C₈H₅FN₂O₆ in P1̄, No. 2
functional: r2SCAN+D3(BJ)
remark: doubtful
electron effective mass m*: 9.15 m_0

Ba₆SnO₈ in Fm3̄m, No. 225
functional: rigid-ion Morse (force field)
volume: 20.9 Å³/atom

ScTiSbO₆ in P3̄1c, No. 163, Hᵢ defect, at the defect's most favorable μ limit
functional: r2SCAN with HSE06 band edges
remark: further charges may be stable
formation energy at the VBM for charge state +1: -2.70 eV
formation energy at the VBM for charge state 0: 1.01 eV

MgCd₃Te₄ in Amm2, No. 38
functional: AMSET without the carriers' screening of phonons (r2SCAN's bands fitted to HSE06's, with spin-orbit coupling)
electron mobility at 600 K (AMSET): 163 cm² V⁻¹ s⁻¹
AMSET-calculated power factor (PF) at 600 K, maximised over electron concentration: 4.1 μW/(cm K²)
n-type Seebeck coefficient S (10¹⁹ cm⁻³, 600 K, AMSET): -146 uV/K
zT_max (n-type, 600 K, assumed κ_lat): 0.21
electron drift mobility along the second-best axis at T = 600 K from AMSET: 165 cm² V⁻¹ s⁻¹
Fröhlich scattering rate for electrons in the pristine material at 600 K: 73.9 per ps

Ni₃PtAl₄ in R3, No. 146
functional: r²SCAN
reflectance dip wavelength: 610 nm
dip reflectance: 44 %

TiCoPtGa in I4̄m2, No. 119, pressurized to 8 GPa
functional: r²SCAN
min. optical phonon freq. at Γ (imag. as negative): 143.8 cm-1

Li₄Ca(BO₃)₂ in Pnnm, No. 58, V_Ca defect, at the defect's most favorable μ limit
functional: r2SCAN with HSE06 band edges
remark: further charges may be stable
formation energy at the VBM for charge state +2: 4.65 eV
formation energy at the VBM for charge state -1: 5.23 eV
formation energy at the VBM for charge state -2: 7.68 eV

La₂MgVO₆ in R3̄, No. 148
functional: r2SCAN+U
volume: 11.9 Å³/atom

Ba₂Zn₆Si₃ in P6̄2m, No. 189
functional: r²SCAN
DOS(EF): 0.24 per eV per atom

Si₀.₇B₀.₂₄Zr₀.₀₆O₁.₃₂N₀.₃₇ glass
functional: r2SCAN+rVV10
remark: a learned potential made the glass
mass density (ρ): 2.454 g/cm³
Young's modulus E: 77.983 GPa
average cation coordination: 3.785
average bond length: 1.637 angstrom
formation energy per atom (E_form): -2.414 eV atom⁻¹

Pd5Al6 in P-3m1, (01-13) surface
functional: r²SCAN
γ_surf: 1.28 J m⁻²

LaPdCuZn in R3m
functional: LDA
heat of formation: -0.45 eV atom⁻¹

Cu₂GaAlTe₄ in I4̄, No. 82, F_Te defect, at the defect's most favorable μ limit
functional: r2SCAN+rVV10 with HSE06 band edges
formation energy at the VBM for charge state +1: 2.13 eV
formation energy at the VBM for charge state 0: 2.75 eV
formation energy at the VBM for charge state -1: 3.41 eV

CaGe2O5 in Pbam
functional: a fit to the RPA's screening (on r2SCAN's bands)
screening parameter: 1.46 Å⁻¹

SrYAg in I4mm, No. 107
functional: r²SCAN
Y 4d PDOS per atom integrated over occupied states: 2.2
occupied Y 4d band center relative to the Fermi level: -1.17 eV
Ag 4d PDOS per atom integrated over occupied states: 9.8
occupied Ag 4d band center relative to the Fermi level: -5.12 eV

NbVO₄ in P2₁/c, No. 14
functional: r2SCAN+U
net magnetization: 0.33 μB per atom

Au₂Bi in I4/mmm, No. 139
functional: r²SCAN
reflectivity at 450 nm: 70 %
reflectivity at 550 nm: 78 %
reflectivity at 633 nm: 74 %
reflectivity at 650 nm: 72 %

BiCuNiSe3 in P212121
functional: HSE06
calculated band-gap energy: 1.07 eV

P4/mmm FePt(100) on P63/mmc BN(0001)
functional: r2SCAN+rVV10 with HSE06 band edges
remark: this method failed a lab check: a barrier's change between two metals on one substrate
ΦBn: 2.18 eV
ΦBp: 3.34 eV

Ca₃ZnON₂ in P4/mmm, No. 123
functional: HSE06+SOC
undoped conductivity σ along lattice vector a divided by scattering time τ at 900 K: 0.0018 ×10¹⁸ per Ω m s
σc/τ (undoped, 900 K): 0.00020 ×10¹⁸ per Ω m s

Sc₃CoAl in C2/m, No. 12
functional: r²SCAN
elastic constant C46: 15.0 GPa

YCrO₄ in I4₁/a, No. 88
functional: r2SCAN+U
mean Bader basin volume V_Bader of Y: 11.9 Å³
mean Bader basin volume V_Bader of Cr: 7.1 Å³
mean Bader basin volume V_Bader of O: 12.8 Å³

Y₄Ti₄Si₃Ge in I4mm, No. 107
functional: PET-OMat-S (machine-learned potential)
min. optical phonon freq. at Γ (imag. as negative): 99.41 cm-1

Rb2Pt2Ge in R-3m
functional: r2SCAN+rVV10
sliding energy barrier: 0.08 meV Å⁻²
interlayer sliding barrier (at the harder gap if there are two): 0.08 meV Å⁻²